DFT results

[DFT (PBEsol)] BaRh3Al2 [P6/mmm]: density of states within about 0.2 eV of the Fermi level = 0.400 states/eV per atom, shear modulus (Hill average) = 55.34 GPa, Young's modulus (Hill average) = 144.4 GPa, elastic constant C11 = 192.2 GPa, elastic constant C12 = 55.64 GPa, elastic constant C13 = 111.6 GPa
[hybrid DFT (HSE06)] Ba2NiAgN [P4/mmm]: density of states within about 0.2 eV of the Fermi level = 0.387 states/eV per atom, shear modulus (Hill average) = 26.96 GPa, Young's modulus (Hill average) = 69.39 GPa, elastic constant C11 = 91.88 GPa, elastic constant C12 = 22.47 GPa, elastic constant C13 = 28.88 GPa
[HSEsol] Fe4Co3(0001) [R-3m], film 17.0 angstroms in thickness (remark: doubtful): density of states within about 0.2 eV of the Fermi level = 0.261 states/eV per atom, spin polarisation near the Fermi level = -8.64 %
[hybrid DFT (HSE06)] LaYNiCu(110) [F-43m], film 7.3 angstroms in thickness: density of states within about 0.2 eV of the Fermi level = 0.644 states/eV per atom